Simulation summary

| crystal | space group | functional | result |
|---|---|---|---|
| tetragonal MnPt2 | I41/amd | r²SCAN | median-to-maximum ratio of the plasma frequencies along the three principal axes 1; flat-surface absorptance averaged over the solar spectrum 35 %; T_vis (daylight, 10 nm thick film) 16 %; plasmonic quality factor −ε_1/ε_2 at 633 nm 0.11; spectral reflectance at 633 nm 61 %; reflectivity difference ΔR between polarisations at λ = 633 nm 12 points |
| rhombohedral BaLi2Sc2Te6Y2 | R-3m | r²SCAN | median-to-maximum ratio of the plasma frequencies along the three principal axes 1; flat-surface absorptance averaged over the solar spectrum 60 %; T_vis (daylight, 10 nm thick film) 85 %; plasmonic quality factor −ε_1/ε_2 at 633 nm 0.13; spectral reflectance at 633 nm 25 %; reflectivity difference ΔR between polarisations at λ = 633 nm 42 points |
| Mg8Ti3TaCO7N4 | P63mc | r²SCAN | median-to-maximum ratio of the plasma frequencies along the three principal axes 1; flat-surface absorptance averaged over the solar spectrum 70 %; T_vis (daylight, 200 nm thick film) 5 %; plasmonic quality factor −ε_1/ε_2 at 555 nm 0.00; spectral reflectance at 555 nm 13 %; reflectivity difference ΔR between polarisations at λ = 555 nm 2 points |
| rhombohedral AsBiSc2 | R-3m | r2SCAN+rVV10 | median-to-maximum ratio of the plasma frequencies along the three principal axes 1; flat-surface absorptance averaged over the solar spectrum 56 %; T_vis (daylight, 10 nm thick film) 30 %; plasmonic quality factor −ε_1/ε_2 at 1064 nm 0.00; spectral reflectance at 1064 nm 46 %; reflectivity difference ΔR between polarisations at λ = 1064 nm 1 points |
| cubic Ca5Ge6Pd6 | Im-3m | r²SCAN | median-to-maximum ratio of the plasma frequencies along the three principal axes 1; flat-surface absorptance averaged over the solar spectrum 51 %; T_vis (daylight, 10 nm thick film) 26 %; plasmonic quality factor −ε_1/ε_2 at 300 nm 0.127; spectral reflectance at 300 nm 41 %; reflectivity difference ΔR between polarisations at λ = 300 nm 0 points |
| rhombohedral Ni9Sb2Si | R-3m | r²SCAN | median-to-maximum ratio of the plasma frequencies along the three principal axes 0.72; flat-surface absorptance averaged over the solar spectrum 39 %; T_vis (daylight, 10 nm thick film) 27.7 %; plasmonic quality factor −ε_1/ε_2 at 555 nm 0.41; spectral reflectance at 555 nm 58 %; reflectivity difference ΔR between polarisations at λ = 555 nm 3 points |